a-IGZO (Zn:In:Ga = 57:29:14) | r²SCAN+rVV10 (remark: a learned potential made the glass) | harmonic specific heat at 500 K 0.505 J g⁻¹ K⁻¹ | harmonic specific heat at 600 K 0.519 J g⁻¹ K⁻¹